Q: What does LDA give for a sheet of GeTe [Ibam] (2 layers)?
A: The cleavage energy is 0.14 J/m^2.

Task: estimate the PET-OMat-S+D3(BJ) (machine-learned potential) result for a 2D form of MnBi2Te4 [R-3m] (2-layer) (remark: not the ground state).
Answer: cleavage energy 0.41 J/m^2

Q: What does PBE+D3(BJ) give for a 2D form of LiGaCl4 [C2/m] (1 layer thick)?
A: The cleavage energy is 0.20 J/m^2.

Task: estimate the vdW-DF-C09 result for a 2D form of Ge2Al2S5 [P-3m1] (2-layer).
Answer: cleavage energy 0.43 J/m^2

Q: What does PBE+D3(BJ) give for a 2D form of WSSe [Imm2] (2-layer)?
A: The cleavage energy is 0.59 J/m^2.

Task: estimate the PBE+D3(BJ) result for a 2D form of Bi3SbTe6 [Cm] (1 layer thick).
Answer: cleavage energy 0.45 J/m^2

Q: What does PBE+D3(BJ) give for a sheet of Mo3SeS5 [Cm] (2 layers)?
A: The cleavage energy is 0.55 J/m^2.

Q: What does rev-vdW-DF2 give for a 2D form of Sn3GeO4 [P21] (1 layer thick)?
A: The cleavage energy is 0.31 J/m^2.